DFT results

[r²SCAN] WTeO6 (space group Fm-3m, No. 225): EFG tensor eigenvalue V_zz for W = 0.00 ×10²¹ V/m², EFG tensor eigenvalue V_zz for Te = 0.00 ×10²¹ V/m², EFG tensor eigenvalue V_zz for O = 12.6 ×10²¹ V/m², asymmetry parameter of the electric field gradient at O = 0.00, O quadrupolar coupling magnitude = 7.78 MHz, highest pure quadrupole resonance frequency of oxygen = 2.33 MHz
[r²SCAN+rVV10] C10H8Cl4CuN2 (space group P-1, No. 2): EFG tensor eigenvalue V_zz for Cu = -8.88 ×10²¹ V/m², asymmetry parameter of the electric field gradient at Cu = 0.08, Cu quadrupolar coupling magnitude = 47.3 MHz, highest pure quadrupole resonance frequency of copper = 23.7 MHz
[r²SCAN] RbNbO(SO4)2 (space group Pnma): EFG tensor eigenvalue V_zz for Rb = 2.90 ×10²¹ V/m², asymmetry parameter of the electric field gradient at Rb = 0.26, Rb quadrupolar coupling magnitude = 9.36 MHz, highest pure quadrupole resonance frequency of rubidium = 4.73 MHz, EFG tensor eigenvalue V_zz for Nb = -5.26 ×10²¹ V/m², asymmetry parameter of the electric field gradient at Nb = 0.64
[r²SCAN] h-MgO: EFG tensor eigenvalue V_zz for Mg = -0.047 ×10²¹ V/m², asymmetry parameter of the electric field gradient at Mg = 0.00, Mg quadrupolar coupling magnitude = 0.226 MHz, highest pure quadrupole resonance frequency of magnesium = 0.068 MHz, EFG tensor eigenvalue V_zz for O = -0.72 ×10²¹ V/m², asymmetry parameter of the electric field gradient at O = 0.00
[r²SCAN] LaMgCoGa2 (space group P4/mmm): EFG tensor eigenvalue V_zz for Ga = -12.6 ×10²¹ V/m², asymmetry parameter of the electric field gradient at Ga = 0.61, Ga quadrupolar coupling magnitude = 52.0 MHz, highest pure quadrupole resonance frequency of gallium = 27.6 MHz
[r²SCAN] Na2LiB5P2O14 (space group P21/m, No. 11): EFG tensor eigenvalue V_zz for Li = -0.115 ×10²¹ V/m², asymmetry parameter of the electric field gradient at Li = 0.15, Li quadrupolar coupling magnitude = 0.112 MHz, highest pure quadrupole resonance frequency of lithium = 0.056 MHz, EFG tensor eigenvalue V_zz for P = -4.52 ×10²¹ V/m², asymmetry parameter of the electric field gradient at P = 0.20
[r²SCAN] Sc2AgIn (space group P4/mmm, No. 123): EFG tensor eigenvalue V_zz for In = 3.70 ×10²¹ V/m², asymmetry parameter of the electric field gradient at In = 0.00, In quadrupolar coupling magnitude = 69.1 MHz, highest pure quadrupole resonance frequency of indium = 11.5 MHz
[r²SCAN+rVV10] BaAg2GeSe2S2 (space group C2, No. 5): EFG tensor eigenvalue V_zz for Ge = 1.80 ×10²¹ V/m², asymmetry parameter of the electric field gradient at Ge = 0.22, Ge quadrupolar coupling magnitude = 8.51 MHz, highest pure quadrupole resonance frequency of germanium = 1.41 MHz, EFG tensor eigenvalue V_zz for Se = 28.8 ×10²¹ V/m², asymmetry parameter of the electric field gradient at Se = 0.65
[r²SCAN] V2CP MAX phase: EFG tensor eigenvalue V_zz for V = 0.84 ×10²¹ V/m², asymmetry parameter of the electric field gradient at V = 0.00, V quadrupolar coupling magnitude = 1.05 MHz, highest pure quadrupole resonance frequency of vanadium = 0.226 MHz, EFG tensor eigenvalue V_zz for C = 0.39 ×10²¹ V/m², asymmetry parameter of the electric field gradient at C = 0.00
[r²SCAN] Fr2SnO3 (space group Cmcm, No. 63): EFG tensor eigenvalue V_zz for Fr = -13.4 ×10²¹ V/m², asymmetry parameter of the electric field gradient at Fr = 0.03, EFG tensor eigenvalue V_zz for Sn = 6.32 ×10²¹ V/m², asymmetry parameter of the electric field gradient at Sn = 0.92
[r²SCAN+U] SrLaCrO4 (space group I4mm): EFG tensor eigenvalue V_zz for Sr = -4.35 ×10²¹ V/m², asymmetry parameter of the electric field gradient at Sr = 0.00, Sr quadrupolar coupling magnitude = 32.0 MHz, highest pure quadrupole resonance frequency of strontium = 5.34 MHz, EFG tensor eigenvalue V_zz for La = -13.2 ×10²¹ V/m², asymmetry parameter of the electric field gradient at La = 0.00
[r²SCAN+rVV10] MgCdTeSe (space group Cc, No. 9): EFG tensor eigenvalue V_zz for Te = -11.4 ×10²¹ V/m², asymmetry parameter of the electric field gradient at Te = 0.61, EFG tensor eigenvalue V_zz for Se = 7.10 ×10²¹ V/m², asymmetry parameter of the electric field gradient at Se = 0.85
[r²SCAN] kröhnkite-type Na2Cd(SeO4)2·2H2O: EFG tensor eigenvalue V_zz for Se = -2.03 ×10²¹ V/m², asymmetry parameter of the electric field gradient at Se = 0.57
[r²SCAN+U+rVV10] K2SrMnBr6 (space group P21/c): EFG tensor eigenvalue V_zz for K = -0.84 ×10²¹ V/m², asymmetry parameter of the electric field gradient at K = 0.42, K quadrupolar coupling magnitude = 1.23 MHz, highest pure quadrupole resonance frequency of potassium = 0.632 MHz, EFG tensor eigenvalue V_zz for Sr = 0.75 ×10²¹ V/m², asymmetry parameter of the electric field gradient at Sr = 0.33
[r²SCAN] Fe4Pt5Ag (space group P4/mmm): EFG tensor eigenvalue V_zz for Ag = -2.00 ×10²¹ V/m², asymmetry parameter of the electric field gradient at Ag = 0.00
[r²SCAN] Ca2RuZn3 (space group R-3m, No. 166): EFG tensor eigenvalue V_zz for Ca = 3.08 ×10²¹ V/m², asymmetry parameter of the electric field gradient at Ca = 0.00, Ca quadrupolar coupling magnitude = 3.04 MHz, highest pure quadrupole resonance frequency of calcium = 0.651 MHz, EFG tensor eigenvalue V_zz for Ru = -3.55 ×10²¹ V/m², asymmetry parameter of the electric field gradient at Ru = 0.00
[r²SCAN] Ca2RhPdZn (space group Imm2, No. 44): EFG tensor eigenvalue V_zz for Pd = -14.7 ×10²¹ V/m², asymmetry parameter of the electric field gradient at Pd = 0.65, Pd quadrupolar coupling magnitude = 235 MHz, highest pure quadrupole resonance frequency of palladium = 65.8 MHz, EFG tensor eigenvalue V_zz for Zn = 8.05 ×10²¹ V/m², asymmetry parameter of the electric field gradient at Zn = 0.69
[r²SCAN+rVV10] Tl2PdI2Cl4 (space group C2/m, No. 12): EFG tensor eigenvalue V_zz for Cl = 18.4 ×10²¹ V/m², asymmetry parameter of the electric field gradient at Cl = 0.05, Cl quadrupolar coupling magnitude = 36.3 MHz, highest pure quadrupole resonance frequency of chlorine = 18.2 MHz
[r²SCAN+U] Li5Co2MnO8 (space group P1, No. 1): EFG tensor eigenvalue V_zz for Mn = 1.75 ×10²¹ V/m², asymmetry parameter of the electric field gradient at Mn = 0.81, Mn quadrupolar coupling magnitude = 13.9 MHz, highest pure quadrupole resonance frequency of manganese = 3.81 MHz
[r²SCAN] CaYPd4Sn2 (space group P-6m2): EFG tensor eigenvalue V_zz for Ca = -1.82 ×10²¹ V/m², asymmetry parameter of the electric field gradient at Ca = 0.00, Ca quadrupolar coupling magnitude = 1.80 MHz, highest pure quadrupole resonance frequency of calcium = 0.385 MHz, EFG tensor eigenvalue V_zz for Y = -4.41 ×10²¹ V/m², asymmetry parameter of the electric field gradient at Y = 0.00
[r²SCAN] Ti4W2C3As3 (space group C2/c): EFG tensor eigenvalue V_zz for W = 5.90 ×10²¹ V/m², asymmetry parameter of the electric field gradient at W = 0.43
[r²SCAN] Dy3SbO3 (space group C2/m, No. 12): EFG tensor eigenvalue V_zz for Sb = 3.83 ×10²¹ V/m², asymmetry parameter of the electric field gradient at Sb = 0.33, Sb quadrupolar coupling magnitude = 50.3 MHz, highest pure quadrupole resonance frequency of antimony = 14.8 MHz
[r²SCAN+rVV10] C19H16CrO3Si (space group P-1, No. 2): EFG tensor eigenvalue V_zz for Cr = 3.27 ×10²¹ V/m², asymmetry parameter of the electric field gradient at Cr = 0.22, Cr quadrupolar coupling magnitude = 11.8 MHz, highest pure quadrupole resonance frequency of chromium = 5.97 MHz, EFG tensor eigenvalue V_zz for Si = 2.90 ×10²¹ V/m², asymmetry parameter of the electric field gradient at Si = 0.85
[r²SCAN] La2Ir3CuAs4 (space group P-4m2, No. 115): EFG tensor eigenvalue V_zz for La = 2.36 ×10²¹ V/m², asymmetry parameter of the electric field gradient at La = 0.87, La quadrupolar coupling magnitude = 11.7 MHz, highest pure quadrupole resonance frequency of lanthanum = 2.31 MHz, EFG tensor eigenvalue V_zz for Cu = 0.72 ×10²¹ V/m², asymmetry parameter of the electric field gradient at Cu = 0.00